[r²SCAN+U+rVV10] beta-FeMoO4 in C2/m: formation energy = -1.82 eV per atom [observed: formation enthalpy -1060.2 kJ/mol (monoclinic, 298 K)]
[DFT (r2SCAN)] SrPt4Zn8 in I4/mmm: resistivity times mean free path along worst axis = 19.1 ×10⁻¹⁶ Ω m²
[r²SCAN+rVV10 with HSE06 band edges] RbSb2Po4 in P-1: p type limit above valence band = -0.01 eV
[r²SCAN+rVV10] WOBr4 in I4, at 600 K: median free path (heat carriers) = 4.6 nm, median speed (heat carriers) = 2.9 km/s, median lifetime (heat carriers) = 2.0 ps
[r²SCAN with HSE06 band edges] Zn2GeSiN4 in P2_1, vacant N site (VN), site 2a at 0.44 0.87 0.39, in equilibrium with the phases into which the crystal would decompose (remark: further charges may be stable): formation energy with Fermi level at valence band top (charge +3) = -0.94 eV, formation energy with Fermi level at valence band top (charge +1) = -0.41 eV, formation energy with Fermi level at valence band top (charge 0) = 2.41 eV, formation energy with Fermi level at valence band top (charge -1) = 5.74 eV, formation energy with Fermi level at valence band top (charge -2) = 10.45 eV
[DFT (r2SCAN)] double perovskite Ca2TiSiO6, Ca 2p level, reference: calcium, in space group 225: binding energy from the valence band top = 345.10 eV, binding energy shift = -1.10 eV, initial state part of the shift = -3.47 eV, screening part of the shift = 2.38 eV
[DFT (r2SCAN)] ZrO2 in P4/n: energy above hull = 48 meV/atom, cohesive energy = 7.48 eV/atom, density = 6.23 g/cm³ [observed: ZrO2 (baddeleyite, P21/c): density 5.89 g/cm³; ZrO2 (phase not stated): cohesive energy 7.573 eV per atom (heats of formation)]
[r²SCAN+rVV10] Ca2Sn2As3 in C2/m: permittivity at 633 nm (ε1) = 7.4, permittivity at 633 nm (ε2) = 11
[r²SCAN with HSE06 band edges] pyrochlore Lu2Sn2O7, Mg on the Lu site (MgLu), in the growth that favours it most: formation energy with Fermi level at valence band top (charge +2) = 1.51 eV, formation energy with Fermi level at valence band top (charge 0) = 2.40 eV, formation energy with Fermi level at valence band top (charge -1) = 3.20 eV
[hybrid DFT (HSE06)] Nb5Mo in C2/m: density of states within about 0.4 eV of the Fermi level = 1.000 states/eV per atom
[PET-OMat-S (machine-learned potential)] CaSc2Cu3 in P4/mmm: shear modulus (Hill average) = 30.62 GPa, Young's modulus (Hill average) = 79.43 GPa, elastic constant C11 = 96.61 GPa, elastic constant C12 = 50.84 GPa, elastic constant C13 = 45.22 GPa, elastic constant C33 = 111.6 GPa
[r²SCAN + spin-orbit coupling] AuSb2S2 in P2_1/m (remark: The undoped crystal's own electrons and holes change the coefficient by 10 μV/K or more up to 10²¹ per cm³ at 300 K, up to 10²¹ at 600 K and up to 10²¹ at 900 K, and the second set's often at heavier doping and lower temperature too. Those values hang on the overlap, and on giving electrons and holes the same relaxation time. r2SCAN can close a real gap. HSE06 gives these bands no gap): undoped Seebeck coefficient (300 K) = 4 μV/K, undoped Seebeck coefficient (600 K) = 5 μV/K, undoped Seebeck coefficient (900 K) = 6 μV/K
[r²SCAN+rVV10] MnTaTe4 in P-3m1: quadrupole coupling size (Ta) = 1494 MHz, highest NQR line (Ta) = 320 MHz
[r²SCAN+rVV10] VTe5 in Cmcm: log moment slope with log volume = 0.76, hydrostatic bulk modulus = 21.8 GPa
[DFT-PBEsol] RbScGeBr5Cl in P1: shear modulus (Hill average) = 4.91 GPa, Young's modulus (Hill average) = 13.12 GPa, highest zone-centre vibration of the computed cell = 282.2 cm⁻¹, energy of mixing from RbScGeCl6 and RbScGeBr6 in the P312 structure = -0.495 meV/atom, Poisson's ratio (Hill average) = 0.336, longitudinal speed of sound in a polycrystal = 2.418 km/s
[r²SCAN + spin-orbit coupling] LaSi3N5 in P2_12_12_1, free holes: Seebeck coefficient at 600 K (doping 1e+18 per cm³) = 749 μV/K, Seebeck coefficient at 600 K (doping 1e+19 per cm³) = 551 μV/K, Seebeck coefficient at 600 K (doping 1e+20 per cm³) = 354 μV/K, Seebeck coefficient at 600 K (doping 1e+21 per cm³) = 165 μV/K
[r²SCAN+rVV10] C6H6N2O2 in P2_1/c: calculated least direct gap = 2.96 eV
[DFT (r2SCAN)] Fe2Ni8Ge in C2/m: magnetisation = 1.01 T, spin polarisation at Fermi level = -49 %
[DFT (r2SCAN)] SrLaNi2As2 in P-3m1: absorption of a small sphere in water (400 to 700 nm) = 20 μm²/μm³, absorption of a small sphere in water (700 to 1350 nm) = 8.8 μm²/μm³
[HSE06+D3] DyGeSe3 in R-3 (remark: 4f levels left out): calculated band gap = 1.85 eV
[r²SCAN+rVV10] CdZnSe2 in Cm: formation energy = -0.77 eV per atom
[DFT (r2SCAN)] RbTb2CuS4 in Cmcm: electron density of states mass = 0.87 m_e, effective density of conduction states at 300 K = 2e+19 per cm³, distance to the next conduction band = 0.00 eV, hole mass = 1.1 m_e, hole density of states mass = 1.4 m_e, effective density of valence states at 300 K = 4.1e+19 per cm³
[DFT (r2SCAN)] HfZn in Pm-3m: formation energy = -0.23 eV per atom
[DFT (r2SCAN)] Cd3SbBr3 in Pm-3m, -1.2% biaxial strain in the (111) plane: volume = 28.2 Å³ per atom
[hybrid DFT (HSE06)] CsRbGeOSeS in C2/m: calculated least direct gap = 3.75 eV, calculated band gap with spin-orbit coupling = 3.61 eV
[r²SCAN+rVV10] CrUSe4 in P2/m: net magnetic moment = 0.00 μB per atom
[EV93] Al5N2As2Sb in R3m (remark: doubtful): density of states within about 0.2 eV of the Fermi level = 0.181 states/eV per atom
[r²SCAN+rVV10 with HSE06 band edges] Ba2InSbSe5 in Cmc2_1, vacant In site (VIn) (remark: further charges may be stable; By its imaginary polar vibration the perfect crystal would distort at 0 K, and these numbers are for the undistorted form): transition level above valence band (+3/+1) = 0.14 eV, transition level below conduction band (+3/+1) = 1.33 eV, transition level above valence band (+1/-3) = 0.47 eV, transition level below conduction band (+1/-3) = 1.00 eV
[r²SCAN+SOC] V8Rh in I4/mmm (remark: doubtful: it includes the strain energy of another functional's geometry): formation energy = -0.19 eV per atom
[r²SCAN+U] Fr2CrF5 in P4/mmm: mean field temperature = 35 K, Curie Weiss temperature = -35 K, magnon bandwidth = 5.9 meV, fastest magnon speed = 3.6 km/s
[DFT (r2SCAN)] Cr5C2Se in P1: volume = 12.4 Å³ per atom
[DFT (r2SCAN)] Nb12Ge3As in Pmmm: reflectance (450 nm) = 55 %, reflectance (550 nm) = 57 %, reflectance (633 nm) = 57 %, reflectance (650 nm) = 57 %